Calculated properties

PBEsol gives In4AlN2Sb3 (space group R3m) (remark: doubtful) a N(E) within ~0.2 eV of E_F of 0.248 states/eV per atom.